Simulation summary

According to r²SCAN, SrCu2(BO3)2 (space group I4/mcm) has a percentage change in lattice constant a for a volume change of 1% of 0.09 and a linear strain along c (%) per 1% increase in volume of 0.81.
According to r²SCAN, As2 Ba1 Hf1 O8 (space group C2/m) has a percentage change in lattice constant a for a volume change of 1% of 0.61, a percent change in lattice parameter b per 1% change in volume of 0.06 and a linear strain along c (%) per 1% increase in volume of 0.30.
According to r²SCAN, the Y-Au-Sn compound YAuSn (space group P6_3mc) has a percentage change in lattice constant a for a volume change of 1% of 0.25 and a linear strain along c (%) per 1% increase in volume of 0.49.
According to r²SCAN, strontium hafnium ruthenium oxide (Sr3HfRuO7) (space group I4mm) has a percentage change in lattice constant a for a volume change of 1% of 0.32 and a linear strain along c (%) per 1% increase in volume of 0.35.